Simulation summary

AgCd₂InSe₄ (101) surface [I4̄2m, tetragonal] | r²SCAN+rVV10 | surface energy 0.51 J/m^2
C₁₄H₁₀N₂O₂ [P1̄, triclinic] | r²SCAN+rVV10 | C 2p orbital occupancy per atom 2.7 | occupied C 2p band center relative to the valence band maximum -4.64 eV | H 1s orbital occupancy per atom 0.7 | occupied H 1s band center relative to the valence band maximum -5.52 eV | O 2p orbital occupancy per atom 4.4 | occupied O 2p band center relative to the valence band maximum -3.90 eV
In₂Mg₁₅Sr₂ [R3̄m, rhombohedral] | DFT (r2SCAN) | ε_1 at 633 nm -27 | imaginary part of the dielectric function at 633 nm 21
F₇PSi (211) surface [Pmn2₁, orthorhombic] | r²SCAN+rVV10 | surface energy 0.11 J/m^2
Tl5BiSe4 [C2/m] | hybrid DFT (HSE06) | calculated band gap 0.56 eV
TlNdS2 [R-3m], carriers: electrons | HSE06 with spin-orbit coupling where it matters, at 300 K (remark: without spin-orbit coupling) | HSE06 electron DOS mass 2.68 m_e
CuF₆InNi [P3̄1c, trigonal] | r²SCAN+U | d_NN(Ni–F) 2.02 Å | d_NN(In–F) 2.10 Å | d_NN(Cu–F) 2.23 Å
ClCs₅F₄ [C2/m, monoclinic] | DFT (r2SCAN) (remark: without LO-TO splitting) | highest phonon wavenumber at q = 0 (without LO–TO splitting) 200 cm^-1
BaCeHfO₆Sr [P1̄, triclinic] | the RPA on formation and cohesion (on r²SCAN's orbitals) | compound formation energy from RPA total energies -3.51 eV atom⁻¹
In₄PtSc [Cmcm, orthorhombic] | DFT (r2SCAN) | Bader partial charge averaged over Sc sites 1.54 e | Bader partial charge averaged over Pt sites -1.66 e | Bader partial charge averaged over In sites 0.03 e
Ga₄LaZn₂ [Cmmm, orthorhombic] | DFT (r2SCAN) | formation enthalpy -0.33 eV atom⁻¹
Au₂BaS₃SeSi [P1, triclinic] | DFT (r2SCAN) (remark: signs depend on the cell's orientation) | SHG coefficient d22 1.12 pm/V | SHG coefficient d14 -0.88 pm/V | SHG coefficient d11 0.69 pm/V | SHG coefficient d31 -0.02 pm/V
Fe₂I₈In [Cm, monoclinic] | hybrid DFT (HSE06) | calculated band gap 1.42 eV
CsK2UF8 [I4/mmm] | r²SCAN+U | formation enthalpy -3.47 eV atom⁻¹
Ag₅GeTe₆ [C2/m, monoclinic] | r²SCAN+rVV10 | Drude plasma frequency 4.17 eV | Fermi velocity v_F (rms) 5.77 ×10⁵ m/s | ρλ 17.4 ×10⁻¹⁶ Ω m² | smallest principal plasma frequency 4.02 eV | ħω_p (max) 4.41 eV | resistivity scaling figure of merit ρλ for the best axis 15.9 ×10⁻¹⁶ Ω m²
InK₂O₄Sc [P6̄m2, hexagonal], (2+2) SL | DD-RSH-CAM | strong-absorption onset (α = 10 μm⁻¹) 6.554 eV | optical reflectance for 589 nm light 7.981 % | n at 589 nm 1.788 | absorption index k at 589 nm 0.000 | n at 193 nm 2.148 | absorption index k at 193 nm 0.129
In3Ga [Fm-3m] | DFT (r2SCAN) | reflectance at 450 nm 93 % | reflectance at 550 nm 93 % | reflectance at 633 nm 93 % | reflectance at 650 nm 93 %
AsBaBiO₅ [P1̄, triclinic], T = 600 K | DFT (r2SCAN) | 100 × F_cubic/F_harmonic at classical thermal displacements 22 | 4ph percentage of the scattering rate of heat-carrying modes 21 | coherence contribution to lattice thermal conductivity in percent 26
C₁₅Fe₅Y₁₂ [P6̄2m, hexagonal] | DFT (r2SCAN) | Bader partial charge averaged over Y sites 1.77 e | Bader partial charge averaged over Fe sites 0.27 e | Bader partial charge averaged over C sites -1.50 e
C₂Se₃TeY₆ [C2/m, monoclinic] | DFT (r2SCAN) | carbon electric field gradient (V_zz) -0.66 ×10²¹ V/m² | asymmetry parameter of the electric field gradient at C 0.18 | tellurium electric field gradient (V_zz) 7.99 ×10²¹ V/m² | asymmetry parameter of the electric field gradient at Te 0.20
GeRh₂SiY (101) surface [I4mm, tetragonal], outermost layer half a layer of Y, subsurface Rh | DFT (r2SCAN) | surface energy averaged over both terminations 1.94 J/m^2 | tensile surface stress averaged over both faces and all in-plane directions 0.5 N/m
NbRhSn [F4̄3m, cubic], conduction-band electrons | r²SCAN+SOC (remark: The undoped crystal's own electrons and holes change the coefficient by 10 μV/K or more up to 10¹⁸ per cm³ at 900 K, and the second set's often at heavier doping and lower temperature too. Those values hang on the gap, and on giving electrons and holes the same relaxation time. HSE06 gives these bands a gap of 1.28 eV) | thermopower at 300 K for a doping level of 1e+18 cm⁻³ -434 μV/K | thermopower at 300 K for a doping level of 1e+19 cm⁻³ -241 μV/K | thermopower at 300 K for a doping level of 1e+20 cm⁻³ -88 μV/K | thermopower at 300 K for a doping level of 1e+21 cm⁻³ -26 μV/K
SrIrTeO6 [P-31c] | DFT (r2SCAN) | largest sphere-integrated spin magnetic moment 0.46 μB
TaAu6Sb [P4/mmm] | DFT (r2SCAN) | atomic volume 18.7 Å³ per atom